| formula | symmetry | functional | result |
|---|---|---|---|
| NaWO3 | P4/mbm | r²SCAN | volume of the unit cell (Z = 2) 115.0 Å³ |
| Hg2PbTe3 | P-3m1 | HSE06 | volume of the unit cell (6 atoms) 179.6 Å³ |
| H7Li3Ni2 | I4/mmm | r²SCAN | volume of the unit cell (24 atoms) 171.1 Å³; volume per atom 7.130 Å³ |
| ordered Cs0.5K1.5S | P-4m2 | MACE-MPA-0 (machine-learned potential) | volume of the unit cell 228.2 Å³; number of atoms in the cell 6; volume per atom 38.03 Å³ |
| Hf3N4 | R-3m | PBEsol | volume of the unit cell (hexagonal axes) 247.5 Å³; number of atoms in the cell 21 |
| AlSi2P | I-42d | r²SCAN | volume of the unit cell 331.4 Å³; number of atoms in the cell 16 |
| B5GaN5P | P3m1 | r²SCAN+rVV10 | volume of the unit cell (Z = 1) 120.3 Å³ |
| CoNi2Pt3 | P4/mmm | PBEsol | volume of the unit cell (6 atoms) 77.18 Å³ |
| SCOC | I4/mmm | BLYP | volume of the unit cell (14 atoms) 280.0 Å³ |
| BeCu2HgO5 | P21/c | r²SCAN+rVV10 | volume of the unit cell 427.7 Å³; number of atoms in the cell 36; volume per atom 11.88 Å³ |
| KO6U2 | P4mm | r²SCAN+U | volume of the unit cell 151.7 Å³; number of atoms in the cell 9; volume per atom 16.86 Å³ |
| Be2Ge3O8 | C2/m | r²SCAN | volume of the unit cell 228.5 Å³; number of formula units Z 2; volume per atom 8.790 Å³ |
| AgInSeTe | I212121 | SevenNet-0 (machine-learned potential) | volume of the unit cell (16 atoms) 513.8 Å³; volume per atom 32.11 Å³ |
| wurtzite cadmium(II) oxide | - | PBEsol | volume of the unit cell (4 atoms) 65.17 Å³ |
| beryllium hexaaluminate | P21/c | RPBE | volume of the unit cell 1243 Å³; number of atoms in the cell 136 |
| ScZrSi2 | Amm2 | r²SCAN | volume of the unit cell (Z = 2) 142.5 Å³; volume per atom 17.81 Å³ |